Calculated properties

Q: What does r2SCAN give for the (010) surface of LiLa2IrO6 in P21/c (ending in O over O, from the bulk band edges)?
A: The surface ionization energy is 5.06 eV.

Task: estimate the r2SCAN+rVV10 result for a (110)-oriented surface of Cu3PSe2S2 in Pmn2_1.
Answer: surface ionization energy 4.97 eV

Q: What does HSE06 give for a (10-2)-oriented surface of CuTe2I in P2_1/c (CuI termination above Te, from the bulk band edges)?
A: The surface ionization energy is 6.01 eV.

Task: estimate the r2SCAN result for a (11-20)-oriented surface of Mg3W2Mo3N10 in R3m.
Answer: surface ionization energy 3.70 eV